Task: estimate the PBEsol result for orthorhombic NiPt₂Ag₂Fe₅ (Pmm2).
Answer: Ag–neighbour distance averaged over the 12 closest atoms 2.700 Å